orthorhombic Y₃ScO₆ (Cmc2₁), interstitial oxygen (Oᵢ) by r²SCAN with HSE06 band edges -> ε(+2/+1) − E_v 0.49 eV, E_c − ε(+2/+1) 4.90 eV, ε(+1/0) − E_v 0.99 eV, E_c − ε(+1/0) 4.40 eV, ε(0/-1) − E_v 1.88 eV, E_c − ε(0/-1) 3.51 eV
orthorhombic KAu₃Sn₃ (Pmmn) by DFT (r2SCAN) -> Sn 5p orbital occupancy per atom 2.7, occupied Sn 5p band centre relative to E_F -3.38 eV
cubic BaCa₃Mg (Pm3̄m) by DFT (r2SCAN) -> magnetic moment 0.1 μB/atom
monoclinic Sr₈PdAg₂ (C2/m) by DFT (r2SCAN) -> electric field gradient V_zz at Pd -3.11 ×10²¹ V/m², η of the EFG at Pd 0.66, Pd quadrupolar coupling constant C_Q (absolute value) 49.6 MHz, highest ν_NQR(Pd) 13.9 MHz, electric field gradient V_zz at Ag -4.29 ×10²¹ V/m², η of the EFG at Ag 0.33